Simulation summary

| compound | symmetry | system | functional | Sn isomer shift δ (vs. CaSnO₃ or SnO₂) [mm/s] | quadrupole splitting ΔEQ of Sn [mm/s] | electric field gradient (EFG) Vzz at tin nuclei [×10²¹ V/m²] | asymmetry parameter of the electric field gradient at Sn |
|---|---|---|---|---|---|---|---|
| LaPd9Sn2 | P4/mmm | 119Sn Mössbauer spectrum | r²SCAN | 1.73 | 0.17 | -2.02 | 0.00 |
| SnAg₃ | #25 | tin-119 Mössbauer spectra | r²SCAN | 2.27 | 0.56 | 5.85 | 0.99 |
| SnZr₂Y | #63 | tin-119 Mössbauer spectra | r²SCAN | 1.71 | 0.08 | -0.86 | 0.72 |
| Tl4SnS3 | P4/ncc | 119Sn Mössbauer spectrum | r2SCAN+rVV10 | 3.30 | 2.02 | -24.4 | 0.00 |